{"formula": "orthorhombic Al2In2PSb3", "sg": "Cmm2, No. 35", "xc": "DFT-PBEsol", "cell volume [Å³]": 469.0, "number of formula units Z": 2}